Simulation summary

Pt4Ag in R-3m by r2SCAN meta-GGA → calculated energy gap including spin-orbit interaction 0.00 eV
gold monoselenide (AuSe) in I4/m by HSE06 hybrid DFT → calculated energy gap including spin-orbit interaction 0.00 eV; vs expt.: AuSe (β, C2/m): band gap 0.7 eV (bulk)
Cs3PtP2 in C2/c by HSE06 hybrid DFT → calculated energy gap including spin-orbit interaction 0.00 eV
Hf0.9Zr0.1S3 in P21/m, disordered solid solution by HSE06 hybrid DFT → calculated energy gap including spin-orbit interaction 1.96 eV, calculated smallest direct band-gap energy E_g,dir 2.02 eV, calculated band-gap bowing 0.06 eV
Sr10N5BrCl4 in R-3m by HSE06 hybrid DFT → calculated energy gap including spin-orbit interaction 2.92 eV
Cs2TlPdF6 in Fm-3m by r2SCAN meta-GGA → calculated energy gap including spin-orbit interaction 0.00 eV
CaNiIO6 in P312 by r2SCAN meta-GGA → calculated energy gap including spin-orbit interaction 0.50 eV
Ca2NiAl4Sn2 in I4/mmm by r2SCAN meta-GGA → calculated energy gap including spin-orbit interaction 0.00 eV
CuMnHfSe4 in Imma by r2SCAN meta-GGA → calculated energy gap including spin-orbit interaction 0.00 eV
Sr8Bi5S in I-4 by r²SCAN+rVV10 → calculated energy gap including spin-orbit interaction 0.00 eV
Cu4CdZnSn2S8 in P-42m by HSE06 hybrid DFT → calculated energy gap including spin-orbit interaction 1.13 eV
Ra3SrCa2Mo2O12 in P-4m2 by HSE06 hybrid DFT → calculated energy gap including spin-orbit interaction 3.44 eV
Sc2SnSb in Cmcm by r2SCAN meta-GGA → calculated energy gap including spin-orbit interaction 0.00 eV
CrTe2F in R-3m by r²SCAN+rVV10 → calculated energy gap including spin-orbit interaction 0.00 eV
LiGdSn in P63mc by r2SCAN meta-GGA → calculated energy gap including spin-orbit interaction 0.00 eV
CmZn3As3 in R-3 by r2SCAN meta-GGA → calculated energy gap including spin-orbit interaction 0.66 eV